Simulation summary

Formula	Symmetry	Method	Bare Drude plasma energy [eV]	Smallest principal value of unscreened ħω_p [eV]	Energy of the lowest plasmon mode [eV]	Solar absorptance αs (opaque) [%]	Luminous transmittance of a 10 nm thick film [%]	Spectral width of the indefinite-permittivity range [eV]
Al4Ga3PdCa2	P-4m2	DFT (r2SCAN)	4.43	2.70	13.65	42	17	0.00